Calculated properties

Calculations on Ba2UMnO6 (barium uranium manganese oxide) (Fm-3m, #225) with PET-OMat-S (machine-learned potential) yield a cell volume V (Z = 4) of 627.7 Å³ and a volume per atom of 15.69 Å³. With r2SCAN, we obtain for Ga8S8Te3Se (Pmm2) a unit cell volume of 514.4 Å³ and a number of atoms in the cell of 20. Calculations on Pd8InTe2 (palladium indium telluride) (P4mm, #99) with r2SCAN yield a cell volume V of 189.8 Å³ and a number of formula units Z of 1. Calculations on Mg3AuAl3Si2 (magnesium gold aluminum silicide) (P-62m, #189) with r2SCAN yield a unit cell volume of 157.7 Å³ and a number of atoms in the cell of 9. Calculations on intermetallic Sc7ZrTi (Ama2, #40) with r2SCAN yield a cell volume (36 atoms) of 855.7 Å³ and a volume per atom of 23.77 Å³. With PET-MAD-S 1.6 (machine-learned potential), we obtain for SnGeSSe (R3m) (remark: doubtful: it relaxed to a cell whose proportions differ from the given one's by over 8%) a unit-cell volume (hexagonal axes, 12 atoms) of 300.4 Å³ and a volume per atom of 25.03 Å³. Calculations on molybdenum trisulphide (P-1, #2) with r2SCAN yield a cell volume of 1404 Å³ and a number of atoms in the cell of 64. With HSE06, we obtain for rhodium(III) sulfate (R-3, #148) a unit cell volume (hexagonal axes, Z = 6) of 1273 Å³. With r2SCAN, we obtain for C-type lutetia a unit cell volume (Z = 16) of 1111 Å³. Calculations on Y3Ir2 (I4/mcm) with r2SCAN yield a unit-cell volume (Z = 28) of 3174 Å³ and a volume per atom of 22.67 Å³. Calculations on zinc-blende SiGe with HSE06 yield a unit cell volume of 170.7 Å³ and a number of formula units Z of 4. Calculations on rutile-type silicon dioxide with LDA yield a cell volume (6 atoms) of 46.04 Å³. With PBEsol, we obtain for TiIr2B4 (titanium iridium boride) (Immm, #71) a unit cell volume of 131.2 Å³ and a number of atoms in the cell of 14. Calculations on LuScH2Br4 (P-62m) with SevenNet-l3i5+D3(BJ) (machine-learned potential) yield a cell volume V (24 atoms) of 476.3 Å³ and a volume per atom of 19.84 Å³. Calculations on La2GaGe2 (P4/mbm) with r2SCAN yield a unit cell volume of 255.3 Å³ and a number of formula units Z of 2. With PET-MAD-S 1.6 (machine-learned potential), we obtain for silicon carbide (Imm2, #44) a cell volume of 127.1 Å³ and a number of atoms in the cell of 12. With revPBE+D3, we obtain for TaPt3 (P21/m) a unit cell volume of 243.7 Å³ and a number of formula units Z of 4. With HSE06+D3(BJ), we obtain for CdI2-type titanium ditelluride a unit-cell volume (Z = 1) of 73.34 Å³. With PBEsol, we obtain for γ-indium(III) sulfide (P-3m1, #164) a unit cell volume (5 atoms) of 114.8 Å³. With r2SCAN, we obtain for delta-TiCu a volume of the unit cell (Z = 1) of 27.98 Å³. Calculations on Sc2O2Te (I4/mmm, #139) with PBE yield a unit cell volume of 164.2 Å³ and a number of formula units Z of 2. Calculations on TiVC (titanium vanadium carbide) (I-42d, #122) with r2SCAN yield a volume of the unit cell of 288.8 Å³ and a number of formula units Z of 8. Calculations on YGe2 (yttrium germanide) (P6/mmm, #191) with r2SCAN-L yield a cell volume V (Z = 1) of 65.04 Å³. With r2SCAN, we obtain for intermetallic HfNbNi6 (Pmm2, #25) a volume of the unit cell (Z = 1) of 98.80 Å³. With r2SCAN, we obtain for NpReB4 (Cmmm) a unit cell volume (24 atoms) of 250.6 Å³. With r2SCAN+rVV10, we obtain for V2SiSe5 (P21/m, #11) a cell volume V of 349.6 Å³ and a number of formula units Z of 2. Calculations on V4C2PS (P-6m2) with PET-OMAD-S (machine-learned potential) yield a cell volume (Z = 1) of 86.56 Å³. Calculations on beta-TiPt with r2SCAN yield a cell volume (2 atoms) of 31.67 Å³. Calculations on ordered BaSe0.5Te0.5 (R3m, #160) with MS0 yield a volume of the unit cell (hexagonal axes, 12 atoms) of 485.0 Å³. With r2SCAN+rVV10, we obtain for AlSeBr (P63mc, #186) a unit-cell volume of 163.0 Å³ and a number of atoms in the cell of 6. With r2SCAN+rVV10, we obtain for RhZrTe4 (rhodium zirconium telluride) (C2/m, #12) a volume of the conventional unit cell (24 atoms) of 657.1 Å³. With r2SCAN, we obtain for intermetallic BaCuAgSn2 (I-4m2, #119) a unit cell volume of 255.6 Å³, a number of atoms in the cell of 10 and a volume per atom of 25.56 Å³.